DFT results

## AlIn2As3 (P63mc, no. 186)
GGA-PBEsol results
lowest optical phonon at the zone centre (negative if imaginary): 28.84 cm⁻¹
mean lattice thermal conductivity at 300 K: 14.25 W/(m K)
lattice thermal conductivity across the c axis at 300 K: 16.13 W/(m K)
lattice thermal conductivity along the c axis at 300 K: 10.49 W/(m K)
mean lattice thermal conductivity at 300 K with a single isotope of each element: 14.27 W/(m K)

## NbTi3Sb2P2 (P3m1)
r²SCAN results
lowest optical phonon at the zone centre (negative if imaginary): 97.67 cm⁻¹

## Co5Ti3 (P4/mmm, no. 123)
EAM (force field) results
lowest optical phonon at the zone centre (negative if imaginary): 99.20 cm⁻¹

## InHf4MgN2 (P-6m2, no. 187)
PET-MAD-S 1.6 (machine-learned potential) results
lowest optical phonon at the zone centre (negative if imaginary): 39.53 cm⁻¹

## Hg4CdMg2S7 (R3m, no. 160), +1.5% biaxial strain in the (0001) plane
r²SCAN results
lowest optical phonon at the zone centre (negative if imaginary): 17.27 cm⁻¹

## TiWS3Te (P3m1, no. 156)
HSE06+D3(BJ) results
lowest optical phonon at the zone centre (negative if imaginary): 43.30 cm⁻¹

## LiLa2CuO2S2 (P-4m2), -0.8% biaxial strain in the (100) plane
GGA-PBEsol results
lowest optical phonon at the zone centre (negative if imaginary): 76.38 cm⁻¹
mean electronic relative permittivity: 6.589
long-wavelength refractive index (mean over directions): 2.567

## ordered GaAs0.75Sb0.25 (P3m1, no. 156)
GGA-PBEsol results
lowest optical phonon at the zone centre (negative if imaginary): 38.99 cm⁻¹
mean lattice thermal conductivity at 300 K: 18.73 W/(m K)
lattice thermal conductivity across the c axis at 300 K: 20.53 W/(m K)
lattice thermal conductivity along the c axis at 300 K: 15.14 W/(m K)
mean lattice thermal conductivity at 300 K with a single isotope of each element: 19.06 W/(m K)